First-principles data

Na3CdIn3Br8 (R-3m, no. 166) by r²SCAN+rVV10 -> energy separation ΔE to the next valence band 0.24 eV
Ag2GeS3 (Imm2, no. 44) by optB86b-vdW -> N(E) within ~0.4 eV of EF 0.111 states/eV per atom
CaFe2O4 (Cmcm) by HSE06 -> max abs(m) in Fe atomic spheres 3.93 Bohr magnetons [lab value: CaFe2O4 (Pnma): ordered moment 4 μB (for Fe, 4.2 K)]
K2Ni2TeO6 (C2/m) by r²SCAN+U -> electron occupation of the 3p subshell per potassium atom 5.9, K 3p-band center vs. VBM (occupied states) -12.50 eV, electron occupation of the 3d subshell per nickel atom 8.2, Ni 3d-band center vs. VBM (occupied states) -2.40 eV, electron occupation of the 5s subshell per tellurium atom 0.7, Te 5s-band center vs. VBM (occupied states) -9.34 eV
YFe2GaC (Cmcm, no. 63) by r²SCAN -> ħω_p 2.56 eV, square root of the mean-square Fermi velocity 2.95 ×10⁵ m/s, ρ0 × λ 24.8 ×10⁻¹⁶ Ω m², plasma frequency along the direction where it is lowest 1.51 eV, ωp,max 3.17 eV, ρλ product along the best axis 17.6 ×10⁻¹⁶ Ω m²
CaReBr6 (R-3, no. 148) by r²SCAN+rVV10 -> energy separation to the next valence band of the same spin 0.06 eV
NbCo3 (R-3m) by r²SCAN -> atomic volume 11.9 A^3/atom
AgInP2Se6 (P-31c, no. 163), Se vacancy (VSe), at the chemical potential limit most favorable to the defect by r²SCAN+rVV10 with HSE06 band edges (remark: further charges may be stable) -> formation energy at the VBM for charge state 0 0.61 eV